Simulation summary

r²SCAN+U run on MnAl2AsO8 (space group Cmmm) finished: volume of the unit cell (Z = 2) = 217.4 Å³, volume per atom = 9.060 Å³